DFT results

r2SCAN predicts that TiPd$_6$Te (space group P4/mmm) has a bulk modulus of 157 GPa. r2SCAN gives Sc$_2$Cu$_2$Zn (space group P4/mbm) a bulk modulus of 93 GPa.